formula & symmetry & method & estimated Stokes shift of the Ce³⁺ emission [eV] & estimated spectral width of each of the two luminescence bands of trivalent cerium at 300 K [meV] \\
\hline
YAG (Y3Al5O12) & Ia-3d & an estimate of Ce³⁺'s light (r2SCAN+U ΔSCF and a learned potential's force constants) & 0.27 & 225 \\